Computed values

NdPS (Pnma), point defect V_S, crystallographic site 4c, frac. coords. [0.48, 0.25, 0.69] | r²SCAN with HSE06 band edges (remark: 4f levels left out) | ε(+/2+) − Ev 0.70 eV | Ec − ε(+/2+) 0.06 eV | ε(0/+) − Ev 0.75 eV | Ec − ε(0/+) 0.02 eV
WO3 (Pbcm), W vacancy | r²SCAN with HSE06 band edges (remark: The perfect crystal gains by a distortion that a defect or a carrier set off in the larger supercell, so it is probably unstable at 0 K, and these numbers are for the undistorted form) | ε(2-/-) − Ev 1.62 eV | Ec − ε(2-/-) 1.13 eV | ε(6-/2-) − Ev 2.06 eV | Ec − ε(6-/2-) 0.70 eV
h-BN (P63/mmc), vacancy of B next to interstitial H | r²SCAN | ε(-/0) − Ev 1.14 eV | ε(2-/-) − Ev 3.22 eV
zinc-blende gallium antimonide, Be_Ga–V_Sb | r²SCAN (remark: the host may rearrange around Be_Ga–v_Sb(-2)) | ε(2-/0) − Ev 0.34 eV
CuAu-ordered copper indium sulfide, point defect N_S | r²SCAN with HSE06 band edges | ε(-/0) − Ev 0.17 eV | Ec − ε(-/0) 0.95 eV
lithium hexachloroniobate (R-3), point defect W_Nb | r²SCAN+rVV10 with HSE06 band edges (remark: The perfect crystal gains by a distortion that a defect or a carrier set off in another calculation, so it is probably unstable at 0 K, and these numbers are for the undistorted form) | ε(0/+) − Ev 2.08 eV | Ec − ε(0/+) 1.04 eV | ε(-/0) − Ev 2.84 eV | Ec − ε(-/0) 0.29 eV
SnZnAg2Te4 (I-4), point defect Sr_Ag, crystallographic site 2c, frac. coords. [0, 0.5, 0.25] | HSE06 | ε(0/+) − Ev 0.87 eV | Ec − ε(0/+) 0.01 eV
GaCdSbS (R3m), point defect V_Sb | HSE06 (remark: further charges may be stable) | ε(-/+) − Ev 0.43 eV | Ec − ε(-/+) 0.48 eV
Ag2BaS2 (P-3m1), point defect V_S | DD-RSH-CAM (remark: further charges may be stable) | ε(0/2+) − Ev 1.40 eV | Ec − ε(0/2+) 1.01 eV
V2Zn4O9 (P21), point defect v_Zn, position 2a, x/a = 0.26, y/b = 0.38, z/c = 0.74 | HSE06 (remark: further charges may be stable) | ε(0/2+) − Ev 0.73 eV | Ec − ε(0/2+) 3.26 eV | ε(2-/0) − Ev 1.17 eV | Ec − ε(2-/0) 2.83 eV
zircon-type ZrSiO4, point defect Al_Zr | HSE06 | ε(-/+) − Ev 0.99 eV | Ec − ε(-/+) 5.45 eV
CdCa9O10 (C2/m), point defect V_Cd | HSE06 | ε(2-/-) − Ev 0.93 eV | Ec − ε(2-/-) 4.16 eV
WSeS (P-6m2), S on W's site, site 1d at 1/3 2/3 0.5 | HSE06 | ε(0/+) − Ev 0.24 eV | Ec − ε(0/+) 0.93 eV | ε(-/0) − Ev 1.09 eV | Ec − ε(-/0) 0.09 eV
TeSe5 (C2), point defect P_Se, Wyckoff site 2b, x = 0, y = 0.95, z = 0.5 | HSE06 | ε(-/+) − Ev 0.52 eV | Ec − ε(-/+) 0.86 eV
Zn5Se4S (R3m), point defect S_Zn, position 3a, x/a = 0, y/b = 0, z/c = 0.6 | HSE06 (remark: further charges may be stable) | ε(0/+) − Ev 0.37 eV | Ec − ε(0/+) 2.09 eV | ε(2-/0) − Ev 1.74 eV | Ec − ε(2-/0) 0.71 eV
rock-salt strontium telluride, point defect Y_Sr | HSE06 (remark: further charges may be stable) | ε(0/+) − Ev 2.40 eV | Ec − ε(0/+) 0.05 eV
barium nitride hydride (R-3m), point defect N_i | r²SCAN with HSE06 band edges (remark: further charges may be stable) | ε(2+/3+) − Ev 0.28 eV | Ec − ε(2+/3+) 1.71 eV | ε(+/2+) − Ev 0.47 eV | Ec − ε(+/2+) 1.51 eV
4H-SiC (P63mc), Li on C's site, site 2a at 0 0 0.19 | r²SCAN with HSE06 band edges (remark: further charges may be stable) | ε(2+/3+) − Ev 1.34 eV | Ec − ε(2+/3+) 1.80 eV | ε(+/2+) − Ev 1.61 eV | Ec − ε(+/2+) 1.53 eV | ε(0/+) − Ev 2.09 eV | Ec − ε(0/+) 1.05 eV
alpha-PbO2-type tin dioxide, point defect Cl_O | HSE06 | ε(0/+) − Ev 3.11 eV | Ec − ε(0/+) 0.02 eV; vs experiment: SnO2 (rutile, P42/mnm): defect level below the conduction band = 0.12 eV (for Cl, donor)
WAcTmO6 (P312), point defect Nb_W | r²SCAN with HSE06 band edges (remark: 4f levels left out) | ε(0/+) − Ev 1.00 eV | Ec − ε(0/+) 3.68 eV | ε(-/0) − Ev 1.08 eV | Ec − ε(-/0) 3.60 eV
CuYOSe (P4/nmm), point defect Mg_Y | HSE06 | ε(-/0) − Ev 0.04 eV | Ec − ε(-/0) 2.39 eV
InSiSe3 (P-31m), Si vacancy | r²SCAN+rVV10 with HSE06 band edges (remark: further charges may be stable) | ε(+/2+) − Ev 0.54 eV | Ec − ε(+/2+) 1.10 eV | ε(0/+) − Ev 0.87 eV | Ec − ε(0/+) 0.77 eV | ε(2-/0) − Ev 1.15 eV | Ec − ε(2-/0) 0.49 eV
Zn2NaRbP2 (P-3m1), point defect Na_Zn | HSE06 (remark: further charges may be stable) | ε(-/0) − Ev 0.47 eV | Ec − ε(-/0) 1.15 eV
double perovskite strontium magnesium molybdate (I4/m), point defect V_O, 8h site at (0.22, 0.29, 0) | DD-RSH-CAM (remark: further charges may be stable) | ε(+/2+) − Ev 3.52 eV | Ec − ε(+/2+) 1.11 eV